DFT results

Task: estimate the r2SCAN+U result for Li3Co3FeO8 (#12).
Answer: average Li Bader charge 0.91 e, average Co Bader charge 1.48 e, average Fe Bader charge 1.81 e and average O Bader charge -1.12 e

Task: estimate the DFT (r2SCAN) result for Sc4InSbN2 (#187).
Answer: unscreened Drude plasma frequency ħω_p 3.88 eV, unscreened plasma energy (minimum over polarisation directions) 1.90 eV, lowest plasmon energy 13.55 eV, localized surface plasmon resonance quality factor −ε_1/ε_2 at 633 nm 0.60 and total solar absorptance of an opaque surface 42 %

Q: What does r2SCAN+rVV10 give for Y3Bi2Se (#164)?
A: The K_0 is 67 GPa.

Q: What does DFT (r2SCAN) give for SrCaMgPSb (Cmc21)?
A: The lowest optical phonon frequency at Γ (imaginary shown as negative) is 57.03 cm⁻¹, the Tr(κ_L)/3 at 300 K is 2.999 W/m·K and the mean κ_lat of the monoisotopic crystal at T = 300 K is 3.028 W/m·K.

Task: estimate the DFT (r2SCAN) result for YInSn2 (#139).
Answer: unscreened Drude plasma frequency ħω_p 5.75 eV, unscreened plasma energy (minimum over polarisation directions) 4.93 eV, lowest plasmon energy 13.15 eV, localized surface plasmon resonance quality factor −ε_1/ε_2 at 633 nm 0.38, total solar absorptance of an opaque surface 28 % and fraction of daylight transmitted by a 10-nm-thick film 12 %

Q: What does r2SCAN+U give for NbVO4 (#5)?
A: The site-projected magnetic moment of V is 1.54 μ_B.

Task: estimate the DFT (r2SCAN) result for Na5Au3 (#140).
Answer: plasma frequency ω_p 3.91 eV, rms band velocity at the Fermi level 7.03 ×10⁵ m/s, figure of merit ρ_0λ 24.0 ×10⁻¹⁶ Ω m², ω_p,min 3.39 eV, ω_p,max 4.78 eV and resistivity × MFP along the best axis 17.7 ×10⁻¹⁶ Ω m²

Task: estimate the r2SCAN+rVV10 result for Y7BCl12 (#148).
Answer: N_4d(E_F) of Y in states/(eV·Y atom) 0.67, N_2p(E_F) of B in states/(eV·B atom) 0.030 and N_3p(E_F) of Cl in states/(eV·Cl atom) 0.031

Task: estimate the DFT (r2SCAN) result for CaMgPt (Pnma).
Answer: N(E_F) with SOC 0.35 per eV per atom and binding energy per atom relative to free atoms (SOC included) 3.82 eV/atom

Q: What does DFT (r2SCAN) give for ZnIn2Ga (#123)?
A: The Ga 4s orbital occupancy per atom is 1.4, the barycentre of the filled part of the Ga 4s band referenced to the Fermi energy is -4.92 eV, the Ga 4p orbital occupancy per atom is 1.7 and the barycentre of the filled part of the Ga 4p band referenced to the Fermi energy is -3.95 eV.

Q: What does DFT (r2SCAN) give for ZrRh2Au (P4/mmm)?
A: The optical dielectric constant (real part, 633 nm) is 24 and the imaginary permittivity ε″ at 633 nm is 32.

Task: estimate the the study of a defect (r2SCAN, against HSE06's band edges) result for a nitrogen interstitial defect in wurtzite ZnS (#186).
Answer: defect formation energy at mid-gap under the most favorable growth conditions 4.50 eV and energy to form the interstitial from its elemental reservoir at a mid-gap Fermi level 3.47 eV

Task: estimate the r2SCAN+rVV10 result for C18H10Cl4N2 (P-1).
Answer: V/N 11.5 Å^3/atom

Q: What does r2SCAN+rVV10 give for W2Te3Se (Pm) (at 300 K) (remark: metallic, and in good metals electrons carry most of the heat; the lattice part leaves out scattering by electrons, so may be too high)?
A: The lattice contribution to the thermal conductivity parallel to a is 14 W/m·K, the b-direction phonon thermal conductivity k_ph is 9.3 W/m·K and the κ_L along c is 0.87 W/m·K.

Task: estimate the PET-MAD-S 1.6 (machine-learned potential) result for Zn2Si (#225) (+1% biaxial strain parallel to (001)).
Answer: lowest optical phonon frequency at Γ (imaginary shown as negative) 124.7 cm⁻¹

Q: What does r2SCAN+rVV10 with HSE06 band edges give for an oxygen dopant on an antimony site in ordered In0.75Al0.25Sb (#215) (at the defect's most favorable μ limit)?
A: The E_form (E_F at midgap) is 3.96 eV.

Task: estimate the DFT (r2SCAN) result for HfTi2Te6 (#162) (ordered P-31m structure with 67% unlike-atom pairs).
Answer: density of states N(E) averaged over approximately E_F ± 0.4 eV 0.427 states/eV per atom

Task: estimate the r2SCAN+U+rVV10 result for CuFe2Cl8 (C2/m).
Answer: E_above_hull 88 meV per atom and crystal density 2.80 g/cm³

Q: What does r2SCAN+D4 give for CsCaN3O6 (#146)?
A: The lowest optical phonon frequency at Γ (imaginary shown as negative) is 73.51 cm⁻¹, the one-third of the trace of the high-frequency dielectric tensor is 2.520, the polarization-averaged long-wavelength refractive index is 1.587 and the optical anisotropy Δn (n_e − n_o) is 0.015.

Q: What does r2SCAN with HSE06's shift give for amorphous Sb56Se44 (remark: a learned potential made the glass; this method failed a lab check: Tauc gap, between like materials)?
A: The computed optical band gap (Tauc) is 0.783 eV.

Task: estimate the r2SCAN+rVV10 result for La5Ga2Te2 (#64).
Answer: K_0 52 GPa

Q: What does r2SCAN+rVV10 give for Hf3Si2(100) [P4/mbm] deposited on ZrO2(001) [P4_2/nmc] (remark: this method failed a lab check: work of separation)?
A: The ideal work of separation is 2.19 J m⁻².

Q: What does r2SCAN+rVV10 give for CrB4(101) [Pnnm] deposited on InN(10-10) [P6_3mc] (remark: this method failed a lab check: work of separation)?
A: The ideal work of separation is 2.69 J m⁻².

Q: What does DFT (r2SCAN) give for InGa6Sb5As2 (#160)?
A: The crystal density is 5.486 g/cm³, the mean nearest-neighbor separation is 2.582 angstrom, the a-axis lattice constant is 4.292 angstrom, the unit-cell edge length c is 73.54 angstrom and the Sb-site bond length averaged over the 4 nearest neighbours is 2.651 angstrom.